DFT results

According to r2SCAN+rVV10 with HSE06 band edges, P-4m2 Si3Ge(112) [diamond structure (110)] on P-4m2 AlInP2(100) [zincblende (110)], fit 2 (remark: not checked against measurements) has a VBO (Si3Ge − AlInP2) of 0.80 eV and a CBO (Si3Ge − AlInP2) of -0.56 eV.

According to r2SCAN+rVV10 with HSE06 band edges, Pnma GeSe(100) covered by P-3m1 CaMg2N2(0001) has a VBO (CaMg2N2 − GeSe) of -0.0648 eV and a CBO (CaMg2N2 − GeSe) of 1.91 eV.

According to r2SCAN+rVV10 with HSE06 band edges, Fm-3m ZrO2(110) covered by F-43m ZnTe(110) has a VBO (ZnTe − ZrO2) of 2.58 eV and a CBO (ZnTe − ZrO2) of -0.38 eV.

According to r2SCAN+rVV10 with HSE06 band edges, Fm-3m SrS(100) covered by Fm-3m BaSe(100) has a VBO (BaSe − SrS) of 0.338 eV and a CBO (BaSe − SrS) of -0.411 eV.

At the r2SCAN+rVV10 with HSE06 band edges level, I4/mcm KN3(001) on Pn-3m Cu2O(110) shows a VBO (KN3 − Cu2O) of -2.52 eV and a CBO (KN3 − Cu2O) of 1.05 eV.

At the r2SCAN+rVV10 with HSE06 band edges level, Pm-3m KHgF3(100) covered by Fm-3m KI(100) shows a VBO (KI − KHgF3) of 0.865 eV and a CBO (KI − KHgF3) of 3.41 eV.

At the r2SCAN+rVV10 with HSE06 band edges level, I4/mcm Ba3TiS5(001) covered by P-4m2 CdZnTe2(001) [zincblende (100)] shows a VBO (CdZnTe2 − Ba3TiS5) of -0.33 eV and a CBO (CdZnTe2 − Ba3TiS5) of -1.00 eV.

At the r2SCAN+rVV10 with HSE06 band edges level, I4/mmm Ba2SnO4(001) covered by Cmce Ba2PdF6(100) shows a VBO (Ba2PdF6 − Ba2SnO4) of -0.28 eV and a CBO (Ba2PdF6 − Ba2SnO4) of -0.68 eV.

According to r2SCAN+rVV10 with HSE06 band edges, Aea2 Si2CN4(100) on Fm-3m SrSe(100) has a VBO (Si2CN4 − SrSe) of -0.88 eV and a CBO (Si2CN4 − SrSe) of 1.95 eV.

According to r2SCAN+rVV10 with HSE06 band edges, Fm-3m MgS(100) on Pnma Ca2Ge(100), fit 2 has a VBO (MgS − Ca2Ge) of -3.55 eV and a CBO (MgS − Ca2Ge) of -0.411 eV.

According to r2SCAN+rVV10 with HSE06 band edges, I-42d MgGeP2(100) on F-43m AlP(100), fit 2 (remark: not checked against measurements) has a VBO (MgGeP2 − AlP) of 0.22 eV and a CBO (MgGeP2 − AlP) of 0.05 eV.

According to r2SCAN+rVV10 with HSE06 band edges, P4/nmm PbClF(001) on P4/nmm PrOI(001) (remark: 4f levels left out) has a VBO (PbClF − PrOI) of -0.89 eV.